Calculations on tetragonal ordered W0.5Mo0.5Co (P4/mmm) with rMS-RPBEl yield a volume of the unit cell of 51.04 Å³ and a number of atoms in the cell of 4.

Calculations on rhombohedral CdHgSTe (R3m) with Stillinger-Weber (force field) yield a volume of the unit cell (hexagonal axes, 12 atoms) of 347.9 Å³.

Calculations on Ti3RhZn2 (P4mm) with r2SCAN+D3(BJ) yield a unit cell volume (6 atoms) of 89.41 Å³.

Calculations on monoclinic SrCoRuO5 (strontium cobalt ruthenium oxide) (C2/c) with r2SCAN+U yield a unit cell volume of 411.5 Å³ and a number of formula units Z of 4.

Calculations on monoclinic HfPtS2Se2 (Cm) with r2SCAN+rVV10 yield a unit-cell volume (12 atoms) of 265.3 Å³.

Calculations on TbIG (Tb3Fe5O12) with rev-vdW-DF2 yield a unit-cell volume of 1888 Å³ and a number of atoms in the cell of 160.

With r²SCAN, we obtain for cubic SrY6HfN8 (strontium yttrium hafnium nitride) (Fm-3m) a unit cell volume (64 atoms) of 932.5 Å³.

Calculations on trigonal LiBiSeI2 (P3c1) with r2SCAN+rVV10 yield a cell volume (Z = 14) of 2401 Å³.

Calculations on α-LiFeO2-type LiInO2 with r²SCAN yield a volume of the conventional unit cell (16 atoms) of 174.5 Å³.

Calculations on rhombohedral TiGaBr6 (titanium gallium bromide) (R-3) with GAM yield a conventional cell volume (hexagonal axes, 24 atoms) of 717.3 Å³.

With r²SCAN, we obtain for tetragonal LaNi2N2 (lanthanum nickel nitride) (I-4m2) a cell volume V of 289.8 Å³, a number of atoms in the cell of 20 and a volume per atom of 14.49 Å³.

Calculations on rhombohedral ordered Mg0.5Hg0.5Se (R3m) with PBEsol yield a cell volume V (hexagonal axes, 12 atoms) of 330.7 Å³.

Calculations on monoclinic Ti3O5 (titanium oxide) (Cm) with r2SCAN+U yield a conventional cell volume (Z = 4) of 378.9 Å³ and a volume per atom of 11.84 Å³.

Calculations on rhombohedral In3Al4P3As4 (R3m) with PBEsol yield a volume of the conventional unit cell (hexagonal axes) of 1003 Å³ and a number of atoms in the cell of 42.

With PBE, we obtain for trigonal IrCuAl intermetallic (P3m1) a unit-cell volume of 41.68 Å³, a number of formula units Z of 1 and a volume per atom of 13.89 Å³.

Calculations on orthorhombic SrI2·H2O (Pnma) with r2SCAN+rVV10 yield a unit cell volume of 536.2 Å³ and a number of atoms in the cell of 24.

Calculations on orthorhombic ordered Sr2As0.5P0.5 (Cmcm) with LDA yield a unit-cell volume of 708.2 Å³, a number of atoms in the cell of 24 and a volume per atom of 29.51 Å³.

With r²SCAN, we obtain for Zr6In2N (Fm-3m) a cell volume V of 730.4 Å³ and a number of atoms in the cell of 36.

With r2SCAN+D3(BJ), we obtain for monoclinic VSeCl (C2/m) (remark: doubtful: it relaxed to a cell whose proportions differ from the given one's by over 8%) a volume of the conventional unit cell of 258.1 Å³ and a number of atoms in the cell of 12.

Calculations on tetragonal BaCuCoAs2 (barium copper cobalt arsenide) (I-4m2) with MACE-MPA-0 (machine-learned potential) yield a unit-cell volume (10 atoms) of 209.1 Å³ and a volume per atom of 20.91 Å³.

With OFR2, we obtain for tetragonal Al2Ru intermetallic (P4/mmm) a cell volume V of 49.68 Å³ and a number of formula units Z of 1.

With r²SCAN, we obtain for rhombohedral KAg3GaTa3O12 (R-3m) a cell volume (hexagonal axes) of 825.0 Å³, a number of formula units Z of 3 and a volume per atom of 13.75 Å³.

With rVV10, we obtain for HfZrO4 (Pc) a conventional cell volume (12 atoms) of 139.0 Å³.

Calculations on monoclinic Ti4Si3Ge (P2/m) with PBEsol yield a unit cell volume of 116.5 Å³ and a number of formula units Z of 1.

With r2SCAN+D3(BJ), we obtain for orthorhombic ordered Sn0.5Si0.5O2 (C2221) a cell volume of 362.7 Å³ and a number of atoms in the cell of 24.

With PBEsol, we obtain for tetragonal Ir5Ag intermetallic (P4/mmm) a unit cell volume of 86.99 Å³, a number of atoms in the cell of 6 and a volume per atom of 14.50 Å³.

Calculations on tetragonal KGaSe2 (potassium gallium selenide) (I-42d) with LDA yield a unit-cell volume (16 atoms) of 432.6 Å³.

With r²SCAN, we obtain for rhombohedral TmScS3 (thulium scandium sulfide) (R-3) a unit cell volume (hexagonal axes, 30 atoms) of 679.5 Å³.

Calculations on orthorhombic PbSnSTe (Pmm2) with MS2 yield a unit-cell volume of 229.6 Å³ and a number of formula units Z of 2.

With PBE, we obtain for tetragonal perovskite BaTiO3 a unit cell volume (5 atoms) of 66.75 Å³ and a volume per atom of 13.35 Å³.

With PBE, we obtain for NiAs-type AlAs (P63/mmc) a volume of the conventional unit cell of 74.39 Å³ and a number of atoms in the cell of 4.

With PET-OMat-S (machine-learned potential), we obtain for triclinic BaAlGaSiSe6 (P1) a volume of the unit cell of 279.0 Å³ and a number of formula units Z of 1.